With SevenNet-0 (machine-learned potential), we obtain for Ta2Mo3 (I4/mmm) a G_Hill of 41.85 GPa, an aggregate Young's modulus Y (VRH) of 118.5 GPa, an elastic constant C11 of 294.6 GPa, an elastic constant C12 of 216.9 GPa, an elastic constant C13 of 200.2 GPa and an elastic constant C33 of 285.0 GPa.
With PET-OMAD-S (machine-learned potential), we obtain for AlMoSi (Fdd2) a G_Hill of 114.9 GPa, an aggregate Young's modulus Y (VRH) of 282.1 GPa, a Poisson's ratio (Hill) of 0.227, a longitudinal sound speed in the polycrystalline material of 7.390 km s⁻¹, a transverse wave speed cT in a polycrystalline solid of 4.390 km s⁻¹ and a θD from elastic constants of 600.2 K.
Calculations on CsVTeSe2 (P-1) with PBEsol yield a G_Hill of 6.48 GPa, an aggregate Young's modulus Y (VRH) of 16.54 GPa, a maximum zone-centre vibrational frequency of the computational cell of 359.5 cm⁻¹, a Poisson's ratio (Hill) of 0.275, a longitudinal sound speed in the polycrystalline material of 2.053 km s⁻¹ and a transverse wave speed cT in a polycrystalline solid of 1.143 km s⁻¹.
Calculations on HfBa₂O₄ (I4/mmm) with PBEsol yield a G_Hill of 62.70 GPa, an aggregate Young's modulus Y (VRH) of 160.8 GPa, an elastic constant C11 of 251.3 GPa, an elastic constant C12 of 59.33 GPa and an elastic constant C13 of 70.58 GPa.
Calculations on N2IBrCl2 (P-1) with PET-OMat-S+D3(BJ) (machine-learned potential) yield a G_Hill of 2.88 GPa, an aggregate Young's modulus Y (VRH) of 7.23 GPa, a maximum zone-centre vibrational frequency of the computational cell of 2424 cm⁻¹, a ΔE_mix vs. P1̄ NBrCl and P1̄ NICl of -0.278 meV atom⁻¹ and a Poisson's ratio (Hill) of 0.257.
With PBEsol, we obtain for Nb₂PbSrO₈ (C2/m) a G_Hill of 22.54 GPa, an aggregate Young's modulus Y (VRH) of 57.32 GPa, a Poisson's ratio (Hill) of 0.272, a longitudinal sound speed in the polycrystalline material of 3.808 km s⁻¹ and a transverse wave speed cT in a polycrystalline solid of 2.132 km s⁻¹.
Calculations on MoCrAs₄ (P3̄m1) (2/2 superlattice) with PBEsol yield a G_Hill of 49.36 GPa, an aggregate Young's modulus Y (VRH) of 129.2 GPa, a Poisson's ratio (Hill) of 0.308, a longitudinal sound speed in the polycrystalline material of 5.037 km s⁻¹, a transverse wave speed cT in a polycrystalline solid of 2.652 km s⁻¹ and a θD from elastic constants of 339.1 K.
Calculations on BaCa2Cu2Si2 (R-3m) with MACE-MPA-0 (machine-learned potential) yield a G_Hill of 17.57 GPa, an aggregate Young's modulus Y (VRH) of 42.95 GPa, an elastic constant C11 of 71.52 GPa, an elastic constant C12 of 13.01 GPa, an elastic constant C13 of 13.36 GPa and an elastic constant C33 of 29.26 GPa.
Calculations on ZrTiSe3S3 (Pm) with PET-OMAD-S+D3(BJ) (machine-learned potential) yield a G_Hill of 31.77 GPa, an aggregate Young's modulus Y (VRH) of 78.82 GPa, a maximum zone-centre vibrational frequency of the computational cell of 402.3 cm⁻¹ and a Poisson's ratio (Hill) of 0.240.
With SevenNet-l3i5+D3(BJ) (machine-learned potential), we obtain for BiLi₄RbCsSb (Pmm2) (remark: doubtful: it relaxed to a cell whose proportions differ from the given one's by over 8%) a G_Hill of 8.77 GPa, an aggregate Young's modulus Y (VRH) of 22.62 GPa, a maximum zone-centre vibrational frequency of the computational cell of 341.6 cm⁻¹, a Poisson's ratio (Hill) of 0.290, a longitudinal sound speed in the polycrystalline material of 2.724 km s⁻¹ and a transverse wave speed cT in a polycrystalline solid of 1.481 km s⁻¹.
Calculations on ordered Sc₂Zn₀.₅Cd₀.₅Ga (P4/mmm) with SevenNet-0 (machine-learned potential) yield a G_Hill of 10.61 GPa, an aggregate Young's modulus Y (VRH) of 30.34 GPa, an elastic constant C11 of 94.31 GPa, an elastic constant C12 of 54.90 GPa, an elastic constant C13 of 68.36 GPa and an elastic constant C33 of 74.98 GPa.
Calculations on ordered GaP₀.₈Sb₀.₂ (Cm) with GFN1-xTB (tight binding) yield a G_Hill of 35.03 GPa, an aggregate Young's modulus Y (VRH) of 89.34 GPa, a maximum zone-centre vibrational frequency of the computational cell of 334.5 cm⁻¹, a Poisson's ratio (Hill) of 0.275, an estimated Vickers hardness (empirical correlation) of 5.289 GPa and a longitudinal sound speed in the polycrystalline material of 5.196 km s⁻¹.
Calculations on Sc₃Se₂P₂ (C2/m) with SevenNet-l3i5 (machine-learned potential) yield a G_Hill of 30.12 GPa, an aggregate Young's modulus Y (VRH) of 77.42 GPa, a Poisson's ratio (Hill) of 0.285, a longitudinal sound speed in the polycrystalline material of 5.105 km s⁻¹, a transverse wave speed cT in a polycrystalline solid of 2.799 km s⁻¹ and a θD from elastic constants of 332.1 K.
Calculations on ScCuAg2 (P4mm) with SevenNet-0 (machine-learned potential) yield a G_Hill of 17.50 GPa, an aggregate Young's modulus Y (VRH) of 49.25 GPa, an elastic constant C11 of 105.5 GPa, an elastic constant C12 of 91.27 GPa, an elastic constant C13 of 76.82 GPa and an elastic constant C33 of 98.68 GPa.
Calculations on ZrPbS₃ (Pm3̄m) with PBEsol yield a G_Hill of 29.46 GPa, an aggregate Young's modulus Y (VRH) of 78.90 GPa, an elastic constant C11 of 155.6 GPa, an elastic constant C12 of 44.67 GPa and an elastic constant C44 of 18.74 GPa.
Calculations on SrInAlGe2 (P3m1) with MACE-MPA-0 (machine-learned potential) yield a G_Hill of 20.33 GPa, an aggregate Young's modulus Y (VRH) of 52.83 GPa, an elastic constant C11 of 73.68 GPa, an elastic constant C12 of 29.11 GPa, an elastic constant C13 of 28.72 GPa and an elastic constant C33 of 74.47 GPa.
With BEEF-vdW, we obtain for Zn₃STe₂ (Imm2) a G_Hill of 23.77 GPa, an aggregate Young's modulus Y (VRH) of 61.01 GPa, a Poisson's ratio (Hill) of 0.283, a longitudinal sound speed in the polycrystalline material of 3.958 km s⁻¹ and a transverse wave speed cT in a polycrystalline solid of 2.176 km s⁻¹.
With PET-MAD-S 1.6 (machine-learned potential), we obtain for Pb2GeSi (R3m) a G_Hill of 14.73 GPa, an aggregate Young's modulus Y (VRH) of 39.79 GPa, an elastic constant C11 of 64.76 GPa, an elastic constant C12 of 29.20 GPa, an elastic constant C13 of 39.35 GPa and an elastic constant C33 of 55.87 GPa.
Calculations on V₂WSi₆ (C222) with PET-OMAD-S (machine-learned potential) yield a G_Hill of 140.5 GPa, an aggregate Young's modulus Y (VRH) of 338.1 GPa, a Poisson's ratio (Hill) of 0.203, a longitudinal sound speed in the polycrystalline material of 7.576 km s⁻¹, a transverse wave speed cT in a polycrystalline solid of 4.623 km s⁻¹ and a θD from elastic constants of 650.7 K.
Calculations on ZnCsP (P6̄m2) with PET-MAD-S 1.6 (machine-learned potential) yield a G_Hill of 27.03 GPa, an aggregate Young's modulus Y (VRH) of 65.48 GPa, an elastic constant C11 of 100.0 GPa, an elastic constant C12 of 23.40 GPa, an elastic constant C13 of 9.98 GPa and an elastic constant C33 of 64.60 GPa.
With EAM (force field), we obtain for Co4NiAg (Amm2) a G_Hill of 50.62 GPa, an aggregate Young's modulus Y (VRH) of 136.6 GPa, a Poisson's ratio (Hill) of 0.349, a longitudinal sound speed in the polycrystalline material of 4.907 km s⁻¹, a transverse wave speed cT in a polycrystalline solid of 2.364 km s⁻¹ and a θD from elastic constants of 342.8 K.
Calculations on MnRuIrGa (R3m) with SevenNet-l3i5 (machine-learned potential) yield a G_Hill of 52.21 GPa, an aggregate Young's modulus Y (VRH) of 146.0 GPa, an elastic constant C11 of 349.8 GPa, an elastic constant C12 of 199.7 GPa, an elastic constant C13 of 169.9 GPa and an elastic constant C33 of 380.0 GPa.
Calculations on WGaBiO₆ (P312) with PET-OMat-S (machine-learned potential) yield a G_Hill of 59.52 GPa, an aggregate Young's modulus Y (VRH) of 155.7 GPa, an elastic constant C11 of 251.7 GPa, an elastic constant C12 of 116.9 GPa, an elastic constant C13 of 90.06 GPa and an elastic constant C33 of 160.2 GPa.
With MACE-MPA-0 (machine-learned potential), we obtain for Hf2ZrVO8 (Pmm2) a G_Hill of 22.84 GPa, an aggregate Young's modulus Y (VRH) of 64.19 GPa, a Poisson's ratio (Hill) of 0.405, a longitudinal sound speed in the polycrystalline material of 5.771 km s⁻¹, a transverse wave speed cT in a polycrystalline solid of 2.304 km s⁻¹ and a θD from elastic constants of 285.5 K.
Calculations on Ni₇PdFe₄ (Cmmm) with EAM (force field) yield a G_Hill of 52.50 GPa, an aggregate Young's modulus Y (VRH) of 140.6 GPa, a maximum zone-centre vibrational frequency of the computational cell of 297.1 cm⁻¹, a ΔE_mix vs. Cmmm Fe₅Ni₇ and Cmmm Pd₅Ni₇ of 1.646 meV atom⁻¹, a Poisson's ratio (Hill) of 0.339 and a longitudinal sound speed in the polycrystalline material of 4.923 km s⁻¹.
Calculations on Ga₃Sc₁₀As₃ (P6̄2m) with HSE06 yield a G_Hill of 70.10 GPa, an aggregate Young's modulus Y (VRH) of 166.1 GPa, an elastic constant C11 of 202.5 GPa, an elastic constant C12 of 53.18 GPa, an elastic constant C13 of 34.26 GPa and an elastic constant C33 of 152.2 GPa.
Calculations on Fe3Pt8 (C2/m) with EAM (force field) yield a G_Hill of 72.75 GPa, an aggregate Young's modulus Y (VRH) of 200.4 GPa, a Poisson's ratio (Hill) of 0.377, a longitudinal sound speed in the polycrystalline material of 4.416 km s⁻¹, a transverse wave speed cT in a polycrystalline solid of 1.961 km s⁻¹ and a θD from elastic constants of 274.7 K.
Calculations on InSc₂Se (R3̄m) with PET-OMat-S (machine-learned potential) yield a G_Hill of 29.06 GPa, an aggregate Young's modulus Y (VRH) of 76.29 GPa, an elastic constant C11 of 104.7 GPa, an elastic constant C12 of 37.15 GPa, an elastic constant C13 of 58.77 GPa and an elastic constant C33 of 93.80 GPa.
Calculations on TiTaC (Cm) with PET-OMat-S (machine-learned potential) yield a G_Hill of 103.0 GPa, an aggregate Young's modulus Y (VRH) of 265.8 GPa, a Poisson's ratio (Hill) of 0.291, a longitudinal sound speed in the polycrystalline material of 5.947 km s⁻¹, a transverse wave speed cT in a polycrystalline solid of 3.231 km s⁻¹ and a θD from elastic constants of 450.6 K.
With SevenNet-0 (machine-learned potential), we obtain for GaYBr₆ (Fm3̄m) a G_Hill of 13.58 GPa, an aggregate Young's modulus Y (VRH) of 34.98 GPa, an elastic constant C11 of 58.16 GPa, an elastic constant C12 of 12.25 GPa, an elastic constant C44 of 9.41 GPa and a Poisson's ratio (Hill) of 0.288.
With MACE-MPA-0 (machine-learned potential), we obtain for NiRhTi₆ (Pm3̄) a G_Hill of 29.77 GPa, an aggregate Young's modulus Y (VRH) of 83.10 GPa, an elastic constant C11 of 160.8 GPa, an elastic constant C12 of 119.0 GPa, an elastic constant C44 of 37.70 GPa and a Poisson's ratio (Hill) of 0.396.
With SevenNet-0 (machine-learned potential), we obtain for Sr3Mg2Al4 (C2/m) a G_Hill of 12.73 GPa, an aggregate Young's modulus Y (VRH) of 33.82 GPa, a Poisson's ratio (Hill) of 0.328, a longitudinal sound speed in the polycrystalline material of 4.303 km s⁻¹, a transverse wave speed cT in a polycrystalline solid of 2.176 km s⁻¹ and a θD from elastic constants of 237.0 K.